hexagonal Ce3Ga3Ge2O10S3 (P-62c, #190) by optB88-vdW → μ_spin(Ce) 0.92 μ_B